In2La6Sb (P-62m); PBEsol; unit-cell volume 287.6 Å³; number of formula units Z 1
wurtz-stannite Cu2MgSiS4; MACE-MPA-0+D3(BJ) (machine-learned potential); cell volume V 293.7 Å³; number of formula units Z 2; volume per atom 18.35 Å³
Mg6Nb5O17(PO4) (Cm); r²SCANh; volume of the unit cell 858.7 Å³; number of formula units Z 2; volume per atom 13.01 Å³
BiNiIn2AgSb (C2); MACE-MPA-0 (machine-learned potential); unit-cell volume (12 atoms) 270.9 Å³